PBEsol run on TiWAl₆ [#12] finished: calculated band-gap energy = 0.00 eV
HSE06 run on SnSiO₃ [#14] finished: calculated band-gap energy = 3.55 eV
HSE06 run on Na₃Ir₃Se₅S [#8] finished: calculated band-gap energy = 1.81 eV
r²SCAN+U run on Ca₃FeScSi₃O₁₂ [#206] finished: calculated band-gap energy = 3.04 eV
HSE06 run on ScPdNS [#123] finished: calculated band-gap energy = 0.00 eV
HSE06 run on cristobalite-type boron orthophosphate [#82] finished: calculated band-gap energy = 9.50 eV
HSE06 run on Cs₂CaPuO₆ [#225] finished: calculated band-gap energy = 2.35 eV
r²SCAN+U run on CaCrP₂O₇ [#2] finished: calculated band-gap energy = 2.64 eV